crystal; theory; remark; result
PtGa phase; r2SCAN; -; "volume change relative to the constituent elements -13.68 %; enthalpy of formation -130.40 kJ/mol; energy relative to competing phases -11.04 kJ/mol; modulus of elasticity 168.100 GPa; bulk elastic modulus 191.4 GPa; rigidity modulus 62.1 GPa"
Ni3Sn4 co-doped with Zn (4 of 9 Ni sites) and Pb (2 of 12 Sn sites); r2SCAN; it fails the test of stability; "volume change relative to the constituent elements -6.24 %; enthalpy of formation -0.0667 eV/atom; energy relative to competing phases 0.0873 eV/atom"
Ag3Sn co-doped with Au (7 of 18 Ag sites) and Sb (1 of 6 Sn sites); r2SCAN; -; "volume change relative to the constituent elements -5.54 %; enthalpy of formation -0.0448 eV/atom; energy relative to competing phases 0.039 eV/atom"
CuAl2 with Zn on 3 of 8 Cu sites and Sb on 6 of 16 Al sites; r2SCAN; it fails the test of stability; "volume change relative to the constituent elements 1.24 %; enthalpy of formation 0.0667 eV/atom; energy relative to competing phases 0.29 eV/atom"
AgIn co-doped with Cu (2 of 10 Ag sites) and Sn (2 of 10 In sites); r2SCAN; it fails the test of stability; "volume change relative to the constituent elements -1.95 %; enthalpy of formation 0.0187 eV/atom; energy relative to competing phases 0.068 eV/atom"
FeAl6; r2SCAN; -; "volume change relative to the constituent elements -4.32 %; enthalpy of formation -87.08 kJ/mol; energy relative to competing phases -8.75 kJ/mol; modulus of elasticity 168.600 GPa; bulk elastic modulus 118.3 GPa; rigidity modulus 66.8 GPa"
CuAl2 phase; r2SCAN; -; "volume change relative to the constituent elements -0.159 %; enthalpy of formation -46.2 kJ/mol; energy relative to competing phases 0.33 kJ/mol"
Cu4Al phase; r2SCAN; -; "volume change relative to the constituent elements -1.20 %; enthalpy of formation -60.10 kJ/mol; energy relative to competing phases 17.80 kJ/mol"